Computed values

formula  symmetry  method  E$_{hull}$ [meV per atom]  crystal binding energy relative to isolated atoms [eV atom⁻¹]  DOS(E$_F$) [per eV per atom]  bare Sommerfeld coefficient [mJ/(mol K²)]  theoretical density [g/cm3]
La14MgIn  P4/mmm  r²SCAN  21  3.79  1.08  40.6  6.08